Simulation summary

Calculations on Nd3HgHf3SbO14 (P3121) with r2SCAN meta-GGA yield a B0 of 176 GPa.
With GFN1-xTB (tight binding), we obtain for GaAl3P3Sb (#38) a B0 of 69 GPa.
Calculations on Fe2MnAl (#216) with r2SCAN meta-GGA yield a B0 of 152 GPa.
With r2SCAN meta-GGA, we obtain for RuSiP3O11 (#167) a B0 of 59 GPa.
Calculations on Y2Se (#63) with r2SCAN+rVV10 yield a B0 of 63 GPa.
With r2SCAN meta-GGA, we obtain for LiYCu2P2 (P-3m1) a B0 of 94 GPa.
With r2SCAN+rVV10, we obtain for CrPSe2S2 (C2/m) a B0 of 31 GPa.
In experiments on CeCu2Si2 (I4/mmm), the bulk modulus is 110 GPa. Calculations on CeCu2Si2 (#139) with r2SCAN meta-GGA yield a B0 of 113 GPa.
With DFT (PBEsol), we obtain for Cr4Tc2NiAl2B6 (#65) a B0 of 261 GPa.
With r2SCAN meta-GGA, we obtain for Pt2InSn (#187) a B0 of 139 GPa.
Calculations on inverse Heusler V2FeAl with r2SCAN meta-GGA yield a B0 of 139 GPa.
Calculations on In4Al2AsP5 (P3m1) with PET-MAD-S 1.6 (machine-learned potential) yield a B0 of 68 GPa.